First-principles data

compound & space group & functional & result \\
\hline
TiV2AlB4 & P63/mmc & DFT (r2SCAN) & volume of the unit cell (Z = 2) 158.1 Å³ \\
In5P4As & R3m & LAK & unit-cell volume (hexagonal axes, 30 atoms) 820.1 Å³; volume per atom 27.34 Å³ \\
AlB2-type ZrB2 & P6/mmm & hybrid DFT (HSE06) & conventional cell volume 30.46 Å³; number of formula units Z 1 \\
Cu2ZnICl3 & Cm & hybrid DFT (HSE06) & unit cell volume (14 atoms) 351.5 Å³ \\
Te2Se & R3m & DFT (LDA) & unit cell volume (hexagonal axes) 256.3 Å³; number of atoms in the cell 9; volume per atom 28.48 Å³ \\
Cd3V2O8 (cadmium orthovanadate) & C2/m & DFT (r2SCAN) & unit cell volume (Z = 2) 337.5 Å³; volume per atom 12.98 Å³ \\
Ti4Hg2InC3 & R3m & DFT (r2SCAN) & volume of the unit cell (hexagonal axes, 30 atoms) 439.2 Å³; volume per atom 14.64 Å³ \\
Pd21Ge8 & I41/a & DFT (r2SCAN) & unit cell volume (116 atoms) 1739 Å³ \\